{"compound": "BiSbF8", "space_group": "P2_1/m", "system": "CB electrons", "method": "r2SCAN+SOC", "Seebeck coefficient (1e+18 cm⁻³ doping, 300 K) [uV/K]": -492, "Seebeck coefficient (1e+19 cm⁻³ doping, 300 K) [uV/K]": -297, "Seebeck coefficient (1e+20 cm⁻³ doping, 300 K) [uV/K]": -124, "Seebeck coefficient (1e+21 cm⁻³ doping, 300 K) [uV/K]": -36}
{"compound": "YAuTe2", "space_group": "Amm2", "system": "CB electrons", "method": "r2SCAN+SOC", "remark": "The undoped crystal's own electrons and holes change the coefficient by 10 μV/K or more up to 10²¹ per cm³ at 300 K, up to 10²¹ at 600 K and up to 10²¹ at 900 K, and the second set's often at heavier doping and lower temperature too. Those values hang on the overlap, and on giving electrons and holes the same relaxation time. r2SCAN can close a real gap. HSE06 gives these bands no gap", "Seebeck coefficient (1e+18 cm⁻³ doping, 300 K) [uV/K]": -1, "Seebeck coefficient (1e+19 cm⁻³ doping, 300 K) [uV/K]": -1, "Seebeck coefficient (1e+20 cm⁻³ doping, 300 K) [uV/K]": -1, "Seebeck coefficient (1e+21 cm⁻³ doping, 300 K) [uV/K]": 0}
{"compound": "BaCaAs2", "space_group": "P-6m2", "system": "holes", "method": "r2SCAN+SOC", "remark": "The undoped crystal's own electrons and holes change the coefficient by 10 μV/K or more up to 10¹⁸ per cm³ at 300 K, up to 10¹⁹ at 600 K and up to 10²⁰ at 900 K, and the second set's often at heavier doping and lower temperature too. Those values, of which some even have their sign reversed, hang on the gap, and on giving electrons and holes the same relaxation time. r2SCAN usually makes a gap too narrow. HSE06 gives these bands a gap of 0.44 eV", "Seebeck coefficient (1e+18 cm⁻³ doping, 300 K) [uV/K]": 92, "Seebeck coefficient (1e+19 cm⁻³ doping, 300 K) [uV/K]": 245, "Seebeck coefficient (1e+20 cm⁻³ doping, 300 K) [uV/K]": 98, "Seebeck coefficient (1e+21 cm⁻³ doping, 300 K) [uV/K]": 38}
{"compound": "CuIn2PSe2", "space_group": "I-4m2", "system": "hole transport", "method": "r2SCAN+SOC", "remark": "The undoped crystal's own electrons and holes change the coefficient by 10 μV/K or more up to 10¹⁸ per cm³ at 300 K, up to 10¹⁹ at 600 K and up to 10²⁰ at 900 K, and the second set's often at heavier doping and lower temperature too. Those values, of which some even have their sign reversed, hang on the gap, and on giving electrons and holes the same relaxation time. r2SCAN usually makes a gap too narrow", "Seebeck coefficient (1e+19 cm⁻³ doping, 300 K) [uV/K]": 350, "Seebeck coefficient (1e+20 cm⁻³ doping, 300 K) [uV/K]": 186, "Seebeck coefficient (1e+21 cm⁻³ doping, 300 K) [uV/K]": 64}
{"compound": "Ba(SCN)Cl", "space_group": "P21/m", "system": "electrons", "method": "HSE06+SOC", "Seebeck coefficient (1e+18 cm⁻³ doping, 300 K) [uV/K]": -602, "Seebeck coefficient (1e+19 cm⁻³ doping, 300 K) [uV/K]": -404, "Seebeck coefficient (1e+20 cm⁻³ doping, 300 K) [uV/K]": -217, "Seebeck coefficient (1e+21 cm⁻³ doping, 300 K) [uV/K]": -74}
{"compound": "CaNbO4", "space_group": "P-1", "system": "electrons", "method": "r2SCAN+SOC", "Seebeck coefficient (1e+18 cm⁻³ doping, 300 K) [uV/K]": -683, "Seebeck coefficient (1e+19 cm⁻³ doping, 300 K) [uV/K]": -485, "Seebeck coefficient (1e+20 cm⁻³ doping, 300 K) [uV/K]": -289, "Seebeck coefficient (1e+21 cm⁻³ doping, 300 K) [uV/K]": -108}
{"compound": "Li5NCl2", "space_group": "R-3m", "system": "holes", "method": "HSE06+SOC", "Seebeck coefficient (1e+18 cm⁻³ doping, 300 K) [uV/K]": 628, "Seebeck coefficient (1e+19 cm⁻³ doping, 300 K) [uV/K]": 430, "Seebeck coefficient (1e+20 cm⁻³ doping, 300 K) [uV/K]": 232, "Seebeck coefficient (1e+21 cm⁻³ doping, 300 K) [uV/K]": 56}
{"compound": "zinc blende gallium(III) arsenide", "system": "CB electrons", "method": "HSE06+SOC", "Seebeck coefficient (1e+18 cm⁻³ doping, 300 K) [uV/K]": -157, "Seebeck coefficient (1e+19 cm⁻³ doping, 300 K) [uV/K]": -48, "Seebeck coefficient (1e+20 cm⁻³ doping, 300 K) [uV/K]": -75}